DFT results

With r²SCAN, we obtain for the (110) surface of Y2MgCu2 in P4/mbm (ending in 2 Mg over Y and, on the other side, ending in Y over Cu) a γ_avg of 1.21 J m-2 and a directionally averaged mean tensile surface stress f of 0.3 N/m.